Computed values

Calculations on Sc₂Cu₆Zn intermetallic in P-3m1 with r2SCAN yield an absorption cross section per unit volume of a small sphere in water from 400 to 700 nm of 23 μm²/μm³ and an absorption cross section per unit volume of a small sphere in water from 700 to 1350 nm of 3.7 μm²/μm³.
With r2SCAN, we obtain for NbMn₄Rh intermetallic in F-43m an absorption cross section per unit volume of a small sphere in water from 400 to 700 nm of 10 μm²/μm³ and an absorption cross section per unit volume of a small sphere in water from 700 to 1350 nm of 3.1 μm²/μm³.